DFT results

r²SCAN+U run on orthorhombic VBaSi₂O₇ (space group Cmcm), T = 600 K finished: median phonon group velocity (heat-carrying modes, minimum-κ direction) = 2.7 km s⁻¹, median relaxation time τ of the heat carriers in the most thermally resistive direction = 6.8 ps
r²SCAN run on hexagonal Cs₃B₆H₁₂S₄Br (space group P6₃mc), T = 300 K finished: median vg of heat-carrying phonons = 1.5 km s⁻¹
r²SCAN run on monoclinic SnO₅S (space group C2/c), T = 300 K finished: median vg of heat-carrying phonons = 2.4 km s⁻¹
r²SCAN+U+rVV10 run on CdCl2-type nickelous chloride (space group R-3m), T = 300 K finished: median phonon group velocity (heat-carrying modes, minimum-κ direction) = 1.6 km s⁻¹, median relaxation time τ of the heat carriers in the most thermally resistive direction = 23 ps
r²SCAN+rVV10 run on K2HgSnSe4 (space group I-42m), at 300 K finished: median phonon group velocity (heat-carrying modes, minimum-κ direction) = 1.0 km s⁻¹, median relaxation time τ of the heat carriers in the most thermally resistive direction = 17 ps
r²SCAN+U+rVV10 run on V3As2O9 (space group P4bm), at 600 K finished: median group velocity vg of the heat carriers in the direction of maximum thermal conductivity = 3.2 km s⁻¹, median phonon lifetime (heat-carrying modes, κ_max direction) = 7.7 ps
r²SCAN run on monoclinic CaGe₄O₉ (space group C2), T = 600 K finished: median group velocity vg of the heat carriers in the direction of maximum thermal conductivity = 2.7 km s⁻¹, median phonon lifetime (heat-carrying modes, κ_max direction) = 2.4 ps
r²SCAN+U run on triclinic Mo₂Si₄O₂₃P₄ (space group P-1), T = 300 K finished: median group velocity vg of the heat carriers in the direction of maximum thermal conductivity = 2.5 km s⁻¹
r²SCAN run on orthorhombic calcium metaborate (space group Pbcn), T = 300 K finished: median group velocity vg of the heat carriers in the direction of maximum thermal conductivity = 4.9 km s⁻¹
r²SCAN run on NaInW2O8 (space group P2/c), at 300 K finished: median phonon group velocity (heat-carrying modes, minimum-κ direction) = 1.2 km s⁻¹, median relaxation time τ of the heat carriers in the most thermally resistive direction = 11 ps
r²SCAN run on NaErSe2 (space group R-3m), at 300 K finished: median group velocity vg of the heat carriers in the direction of maximum thermal conductivity = 1.4 km s⁻¹, median phonon lifetime (heat-carrying modes, κ_max direction) = 11 ps
r²SCAN+U run on Sr3ScCrO6 (space group R-3c), at 600 K finished: median group velocity vg of the heat carriers in the direction of maximum thermal conductivity = 3.1 km s⁻¹, median phonon lifetime (heat-carrying modes, κ_max direction) = 1.3 ps
r²SCAN+rVV10 run on monoclinic tantalum triselenide (space group P2₁/m), T = 600 K finished: median phonon group velocity (heat-carrying modes, minimum-κ direction) = 1.2 km s⁻¹, median relaxation time τ of the heat carriers in the most thermally resistive direction = 46 ps
r²SCAN run on BaAg2ZnF8 (space group P-1), at 300 K finished: median group velocity vg of the heat carriers in the direction of maximum thermal conductivity = 1.6 km s⁻¹, median phonon lifetime (heat-carrying modes, κ_max direction) = 5.0 ps
r²SCAN+rVV10 run on BaAu2SnSe3S (space group P1), at 300 K finished: median group velocity vg of the heat carriers in the direction of maximum thermal conductivity = 0.98 km s⁻¹, median phonon lifetime (heat-carrying modes, κ_max direction) = 10 ps
r²SCAN run on trigonal PbBAsO₅ (space group P3₁), T = 300 K finished: median phonon group velocity (heat-carrying modes, minimum-κ direction) = 1.3 km s⁻¹
r²SCAN run on orthorhombic barium aluminum oxide (space group Ama2), T = 300 K finished: median vg of heat-carrying phonons = 2.5 km s⁻¹
r²SCAN+rVV10 run on monoclinic PdSiS₃ (space group C2/m), T = 600 K finished: median group velocity vg of the heat carriers in the direction of maximum thermal conductivity = 3.1 km s⁻¹, median phonon lifetime (heat-carrying modes, κ_max direction) = 7.7 ps
r²SCAN+rVV10 run on β-selenious anhydride (space group Pmc2₁), T = 300 K finished: median vg of heat-carrying phonons = 2.2 km s⁻¹
r²SCAN run on trigonal PdMgTeO₆ (space group P-31c), T = 300 K finished: median group velocity vg of the heat carriers in the direction of maximum thermal conductivity = 2.8 km s⁻¹, median phonon lifetime (heat-carrying modes, κ_max direction) = 14 ps
r²SCAN+rVV10 run on tetragonal Al₅AgTe₈ (space group P-42m), T = 600 K finished: median phonon group velocity (heat-carrying modes, minimum-κ direction) = 1.1 km s⁻¹, median relaxation time τ of the heat carriers in the most thermally resistive direction = 29 ps
r²SCAN run on orthorhombic TiGeO₄ (space group Cmmm), T = 600 K finished: median phonon group velocity (heat-carrying modes, minimum-κ direction) = 3.3 km s⁻¹, median relaxation time τ of the heat carriers in the most thermally resistive direction = 2.3 ps
r²SCAN+rVV10 run on tetragonal barium aluminum sulfide (space group I422), T = 600 K finished: median phonon group velocity (heat-carrying modes, minimum-κ direction) = 1.7 km s⁻¹, median relaxation time τ of the heat carriers in the most thermally resistive direction = 4.3 ps
r²SCAN run on monoclinic IrLiNa₂O₄ (space group P2/m), T = 300 K finished: median phonon group velocity (heat-carrying modes, minimum-κ direction) = 1.8 km s⁻¹, median relaxation time τ of the heat carriers in the most thermally resistive direction = 7.6 ps
r²SCAN+rVV10 run on anorpiment (arsenious sulfide), T = 300 K finished: median group velocity vg of the heat carriers in the direction of maximum thermal conductivity = 1.6 km s⁻¹, median phonon lifetime (heat-carrying modes, κ_max direction) = 8.5 ps
r²SCAN+rVV10 run on rhombohedral SbSiSe₃ (space group R-3), T = 300 K finished: median phonon group velocity (heat-carrying modes, minimum-κ direction) = 1.2 km s⁻¹, median relaxation time τ of the heat carriers in the most thermally resistive direction = 34 ps